Calculated properties

r2SCAN+U gives CoAgF4 [C2/m] a total spin moment of 0.00 μB per formula unit.